Simulation summary

orthorhombic indium monosulfide (No. 58) (under biaxial strain of -1% in the (100) plane) was studied in r²SCAN+rVV10, where its energy relative to the unstrained cell equals 0.941 meV/atom and its mean in-plane stress, positive in tension equals -0.634 GPa.
rhombohedral GaSnBiTe (No. 160) was studied in r²SCAN+rVV10, where its electrons per atom (filled shells, Ga 4s) equals 1.2, its band centre from the Fermi level (filled shells, Ga 4s) equals -7.14 eV, its electrons per atom (filled shells, Ga 4p) equals 1.9, its electrons per atom (filled shells, Sn 5s) equals 1.4, its band centre from the Fermi level (filled shells, Sn 5s) equals -7.60 eV and its electrons per atom (filled shells, Sn 5p) equals 2.5.
Within DFT (r2SCAN), the (101) surface of ZrRhGe (Pnma) (ending in Ge over Zr) is found to have an outer atoms move out from slab middle (Ge) of 0.07 Å.
Within DFT (r2SCAN), tetragonal Ca2Rh5ZnSi2 (No. 127) is found to have an interband ε2 (0.5 eV) of 59, an interband ε2 (0.75 eV) of 39, an interband ε2 (1 eV) of 27, an interband ε2 (1.25 eV) of 25, an interband ε2 (1.5 eV) of 21 and an interband ε2 (2 eV) of 21.
CsAgBiBr6 (C2) was studied in r²SCAN+rVV10 shifted to the HSE06 gap, where its computed onset above band gap equals 0.09 eV, its onset of direct absorption at 10 per μm equals 1.33 eV, its direct absorption at 589 nm equals 11 per μm and its efficiency of an ideal solar cell 0.5 μm thick by direct absorption equals 21.6 %.
Within hybrid DFT (HSE06), monoclinic Pa5PuN6 (No. 12) is found to have a computed band gap of 0.0 eV.
Within DFT (r2SCAN), rhombohedral Cs2Ca(TeO3)2 (No. 166) is found to have a mean electron mass of 2.10 electron masses.
Within r²SCAN+U, trigonal KSrNpCl6 (No. 163) is found to have a nearest neighbours (Np–Cl) of 2.77 Å, a nearest neighbours (Sr–Cl) of 2.90 Å and a nearest neighbours (K–Cl) of 3.17 Å.